Be5Hf (P6/mmm) by RPBE → unit cell volume 62.60 Å³, number of atoms in the cell 6
Ca2MgAg4Al3 (P-4m2) by HSE06 → conventional cell volume 217.9 Å³, number of formula units Z 1
Ba2FeK2Nb3O12 (R3m) by r²SCAN+U → unit cell volume (hexagonal axes) 1582 Å³, number of atoms in the cell 120
Sn2Pt2S7Te (Cm) by PBEsol → unit cell volume 547.7 Å³, number of formula units Z 2, volume per atom 22.82 Å³
Ca2Sb2O7 (Imma) by r2SCAN → unit cell volume (Z = 4) 560.6 Å³
RbLiZrF6 (P312) by r2SCAN → unit cell volume 154.5 Å³, number of atoms in the cell 9
Cl4CsRe (C2/c) by r²SCAN+rVV10 → cell volume V 679.2 Å³, number of formula units Z 4, volume per atom 28.30 Å³
Ga3LaPt (I4mm) by r²SCAN+SOC → unit cell volume (10 atoms) 200.3 Å³